First-principles data

HSE06 with spin–orbit coupling run on ordered Cd0.5Zn0.5S [#26], holes finished: Seebeck coefficient at 300 K (doping 1e+18 per cm³) = 497 μV/K, Seebeck coefficient at 300 K (doping 1e+19 per cm³) = 305 μV/K, Seebeck coefficient at 300 K (doping 1e+20 per cm³) = 149 μV/K, Seebeck coefficient at 300 K (doping 1e+21 per cm³) = 65 μV/K
HSE06 with spin–orbit coupling run on α-RhBi2, electrons finished: Seebeck coefficient at 300 K (doping 1e+18 per cm³) = 33 μV/K, Seebeck coefficient at 300 K (doping 1e+19 per cm³) = 26 μV/K, Seebeck coefficient at 300 K (doping 1e+20 per cm³) = -50 μV/K, Seebeck coefficient at 300 K (doping 1e+21 per cm³) = -41 μV/K
HSE06 with spin–orbit coupling run on PbC10N2H8Br2 [#12], electrons finished: Seebeck coefficient at 300 K (doping 1e+18 per cm³) = -614 μV/K, Seebeck coefficient at 300 K (doping 1e+19 per cm³) = -416 μV/K, Seebeck coefficient at 300 K (doping 1e+20 per cm³) = -222 μV/K, Seebeck coefficient at 300 K (doping 1e+21 per cm³) = -53 μV/K
HSE06 with spin–orbit coupling run on In3AsS3 [Cm], electrons finished: Seebeck coefficient at 300 K (doping 1e+18 per cm³) = -258 μV/K, Seebeck coefficient at 300 K (doping 1e+19 per cm³) = -98 μV/K, Seebeck coefficient at 300 K (doping 1e+20 per cm³) = -26 μV/K